Compound, Symmetry, System, Functional, Remark, Result
Y8CP3Se4, R-3m, -, DFT-r2SCAN, -, electric field gradient (EFG) Vzz at carbon nuclei 0.18 ×10²¹ V/m²; (Vxx − Vyy)/Vzz at the C site 0.00; electric field gradient (EFG) Vzz at phosphorus nuclei -0.41 ×10²¹ V/m²; (Vxx − Vyy)/Vzz at the P site 0.71
film of KLaS₂(101̄4) on KNdS₂(101̄4), -, -, r²SCAN+rVV10, -, W_sep 1.03 J m-2; minimum distance across the interface d_min 2.88 Å; interface dipole -0.142 eV
SrPuO₂Cl, "P2₁/m, no. 11", -, DFT-r2SCAN, -, minimum plutonium–oxygen bond distance d_min 2.14 Å; minimum strontium–oxygen bond distance d_min 2.41 Å; minimum plutonium–chlorine bond distance d_min 3.02 Å
Y4GaGe3, Pmm2, -, DFT-r2SCAN, -, density 5.81 g/cm3; E_compound − E_competing phases 10 meV/atom; cohesive energy per atom 4.81 eV/atom; DOS at EF 0.52 per eV per atom
Pd2BiTe, P-6m2, -, DFT-r2SCAN, -, single-crystal elastic constant C11 136 GPa; single-crystal elastic constant C12 96.1 GPa; single-crystal elastic constant C13 76.3 GPa; single-crystal elastic constant C33 153 GPa; single-crystal elastic constant C44 30.3 GPa
BaAs₂O₆, "C2/c, no. 15", "tin-for-arsenic substitution (6-fold site), 1 in 8", mBEEF, doubtful: it includes the strain energy of another functional's geometry, substitution energy E_sub 1.03 eV
K2MnHf2Te6, C2/m, -, r²SCAN+rVV10, -, effective mass of electrons 0.80 mₑ
Bi₂TaNbO₈, "P2, no. 3", -, DFT-r2SCAN, -, volume 13.3 Å³/atom
Lu₂BiAsO₈, "C2, no. 5", -, DFT-r2SCAN, -, "min. optical phonon freq. at Γ (imag. as negative) 70.61 cm^-1; ε∞ (isotropic average) 4.623; n_avg (long-wavelength limit, mean over directions) 2.150"
Gd7CoI12, P1, -, r²SCAN+rVV10, -, effective valence band density of states (300 K) 1.5e+20 cm^-3; VB1–VB2 splitting in the spin channel of the VBM 0.09 eV; energy spacing ΔE between the α- and β-spin valence-band tops 0.55 eV
FeCoPd₃, "R3m, no. 160", -, SevenNet-l3i5 (machine-learned potential), -, volume 14.2 Å³/atom
CuPO₂, "I4̄2d, no. 122", -, HISS, doubtful: it relaxed to a cell whose proportions differ from the given one's by over 8%, calculated Eg 0.00 eV